Simulation summary

[HSE06] orthorhombic Ta2WGe6 (C222) (remark: doubtful: it includes the strain energy of another functional's geometry): ΔE_f = -0.14 eV/atom
[r2SCAN+rVV10] monoclinic Au2RuSe3 (Pm): ΔE_f = -0.22 eV/atom